DFT results

Crystal, Symmetry, Functional, Result
NbTi2HfO8, #65, GGA-PBEsol, volume of the conventional unit cell 269.1 Å³; number of formula units Z 2
Fe, Fm-3m, MACE-MPA-0 (machine-learned potential), cell volume 41.18 Å³; number of atoms in the cell 4; volume per atom 10.29 Å³
Ti2BiNaO6, #123, GGA-PBEsol, unit cell volume 115.1 Å³; number of formula units Z 1; volume per atom 11.51 Å³
MgCo2BiO6, R3, PET-OMat-S (machine-learned potential), cell volume V (hexagonal axes) 315.4 Å³; number of atoms in the cell 30
orthorhombic ZnAs, -, PBE0, unit-cell volume (Z = 8) 314.1 Å³
Pb2Cs2I3Br3, #25, SevenNet-l3i5 (machine-learned potential), unit-cell volume 480.7 Å³; number of formula units Z 1; volume per atom 48.07 Å³
NiRh2LaB, #123, r²SCAN, cell volume 74.14 Å³; number of atoms in the cell 5; volume per atom 14.83 Å³
Ba2ZnSbBi, #36, GGA-PBEsol, volume of the unit cell 719.1 Å³; number of formula units Z 4; volume per atom 35.95 Å³
Cd2PtY3, #164, vdW-DF, unit cell volume 147.9 Å³; number of atoms in the cell 6
Ru2IrCo4, Cm, SevenNet-0 (machine-learned potential), volume of the unit cell 176.3 Å³; number of atoms in the cell 14; volume per atom 12.59 Å³
Mg2As2S4BrCl, #8, GGA-PBEsol, unit-cell volume 422.8 Å³; number of formula units Z 2; volume per atom 21.14 Å³
PrKH2, #164, MACE-MPA-0 (machine-learned potential), conventional cell volume (Z = 1) 93.61 Å³
In2Au4Mg2Ba3, #164, r²SCAN, unit cell volume (Z = 1) 331.2 Å³
RuTi2Si, #63, r²SCAN, conventional cell volume 235.5 Å³; number of atoms in the cell 16
Mo2Nb2Se5S, #6, PET-OMat-S (machine-learned potential), unit cell volume 195.9 Å³; number of formula units Z 1; volume per atom 19.59 Å³
Cs2FBr, #166, PET-MAD-S 1.6+D3(BJ) (machine-learned potential), "cell volume (hexagonal axes, Z = 3) 423.6 Å³"
PbSnNi6, #65, AM05, volume of the unit cell (Z = 2) 203.4 Å³
ThO2, #136, LDA, unit cell volume (Z = 2) 100.2 Å³
Ti3O, #194, r²SCAN, unit cell volume (Z = 2) 107.6 Å³
Ga4Zn4La3, #71, r²SCAN, unit cell volume 480.5 Å³; number of atoms in the cell 22
AlSbBr6, #8, r2SCAN+rVV10, cell volume V 544.3 Å³; number of atoms in the cell 16
AlB4N4P, #8, r²SCAN, cell volume V 156.7 Å³; number of atoms in the cell 20
TlNaGeF6, #216, GGA-PBEsol, cell volume (36 atoms) 567.2 Å³; volume per atom 15.76 Å³
RuO2, Pa-3, r²SCAN, unit cell volume (Z = 4) 113.9 Å³; volume per atom 9.490 Å³